DFT results

Q: What does Boltzmann equation in r2SCAN+rVV10, with Ga's mass set to 114.8 give for ScGaS3 (Cmc21) (temperature: 300, mass of: Ga, mass: 114.8)?
A: The off-diagonal share of the phonon thermal conductivity at 300 K from r2SCAN Boltzmann transport with one atomic species assigned a different mass is 1.61 %, the four-phonon contribution to the total scattering rate of heat-carrying phonons at 300 K with one element's mass modified (BTE, r2SCAN) is 6.9 %, the κ-weighted median phonon MFP at 300 K with mass substitution on one element (Boltzmann transport, r2SCAN meta-GGA) is 103.4 nm, the κL along a at 300 K (BTE, r2SCAN, one element's mass modified) is 12.48 W m-1 K-1, the κL along b at 300 K (r2SCAN, phonon BTE, modified mass for one element) is 1.54 W m-1 K-1 and the phonon thermal conductivity in the c direction at 300 K from the BTE with r2SCAN force constants and one element assigned a different mass is 8.13 W m-1 K-1.

Q: What does Boltzmann equation in r2SCAN, with Be's mass set to 65.4 give for Zn3BeS4 (I-42m, No. 121) (temperature: 300, mass of: Be, mass: 65.4)?
A: The off-diagonal share of the phonon thermal conductivity at 300 K from r2SCAN Boltzmann transport with one atomic species assigned a different mass is 0.66 %, the four-phonon contribution to the total scattering rate of heat-carrying phonons at 300 K with one element's mass modified (BTE, r2SCAN) is 11.6 %, the κ-weighted median phonon MFP at 300 K with mass substitution on one element (Boltzmann transport, r2SCAN meta-GGA) is 280.1 nm, the κL along a at 300 K (BTE, r2SCAN, one element's mass modified) is 27.17 W m-1 K-1, the κL along b at 300 K (r2SCAN, phonon BTE, modified mass for one element) is 27.17 W m-1 K-1 and the phonon thermal conductivity in the c direction at 300 K from the BTE with r2SCAN force constants and one element assigned a different mass is 28.08 W m-1 K-1.

Task: estimate the Boltzmann equation in r2SCAN, with As's mass set to 209 result for BaHg2As2 (I41/amd, No. 141) (temperature: 300, mass of: As, mass: 209.0).
Answer: off-diagonal share of the phonon thermal conductivity at 300 K from r2SCAN Boltzmann transport with one atomic species assigned a different mass 8.14 %, four-phonon contribution to the total scattering rate of heat-carrying phonons at 300 K with one element's mass modified (BTE, r2SCAN) 16.2 %, κ-weighted median phonon MFP at 300 K with mass substitution on one element (Boltzmann transport, r2SCAN meta-GGA) 14.9 nm, κL along a at 300 K (BTE, r2SCAN, one element's mass modified) 1.84 W m-1 K-1, κL along b at 300 K (r2SCAN, phonon BTE, modified mass for one element) 1.84 W m-1 K-1 and phonon thermal conductivity in the c direction at 300 K from the BTE with r2SCAN force constants and one element assigned a different mass 0.82 W m-1 K-1

Task: estimate the Boltzmann equation in r2SCAN+rVV10, with O's mass set to 79 result for Y3GaO6 (Cmc21, No. 36) (temperature: 300, mass of: O, mass: 79.0).
Answer: off-diagonal share of the phonon thermal conductivity at 300 K from r2SCAN Boltzmann transport with one atomic species assigned a different mass 10.53 %, four-phonon contribution to the total scattering rate of heat-carrying phonons at 300 K with one element's mass modified (BTE, r2SCAN) 5.4 %, κ-weighted median phonon MFP at 300 K with mass substitution on one element (Boltzmann transport, r2SCAN meta-GGA) 27.5 nm, κL along a at 300 K (BTE, r2SCAN, one element's mass modified) 3.96 W m-1 K-1, κL along b at 300 K (r2SCAN, phonon BTE, modified mass for one element) 3.32 W m-1 K-1 and phonon thermal conductivity in the c direction at 300 K from the BTE with r2SCAN force constants and one element assigned a different mass 4.82 W m-1 K-1

Task: estimate the Boltzmann equation in r2SCAN, with Na's mass set to 6.9 result for NaAlSi2O6 jadeite (temperature: 300, mass of: Na, mass: 6.9).
Answer: off-diagonal share of the phonon thermal conductivity at 300 K from r2SCAN Boltzmann transport with one atomic species assigned a different mass 5.00 %, four-phonon contribution to the total scattering rate of heat-carrying phonons at 300 K with one element's mass modified (BTE, r2SCAN) 6.0 %, κ-weighted median phonon MFP at 300 K with mass substitution on one element (Boltzmann transport, r2SCAN meta-GGA) 44.5 nm, κL along a at 300 K (BTE, r2SCAN, one element's mass modified) 11.40 W m-1 K-1, κL along b at 300 K (r2SCAN, phonon BTE, modified mass for one element) 10.70 W m-1 K-1 and phonon thermal conductivity in the c direction at 300 K from the BTE with r2SCAN force constants and one element assigned a different mass 17.28 W m-1 K-1